First-principles data

Task: estimate the r²SCAN+rVV10 result for HfS3 on WSeTe (remark: unreliable, as it has next to no gap).
Answer: interlayer adhesion energy 17.7 meV/Å^2, d_int 3.66 angstrom and interfacial dipole step ΔV 0.0512 eV

Q: What does r²SCAN+rVV10 give for Cu4HfTe4 (space group I-42m, #121) (temp. 600 K)?
A: The frequency at 50% cumulative lattice thermal conductivity for 100 nm grains is 37 1/cm and the frequency at 90% cumulative lattice thermal conductivity for 100 nm grains is 68 1/cm.

Task: estimate the HSE06 result for La3Si2 (space group P4/mbm).
Answer: theoretical energy band gap 0.00 eV

Q: What does r²SCAN+rVV10 give for C9H10HoNO9 (space group P-1)?
A: The C 2p PDOS per atom integrated over occupied states is 2.4, the VBM-referenced center of mass of the occupied C 2p partial DOS is -5.45 eV, the O 2p PDOS per atom integrated over occupied states is 4.7 and the VBM-referenced center of mass of the occupied O 2p partial DOS is -3.91 eV.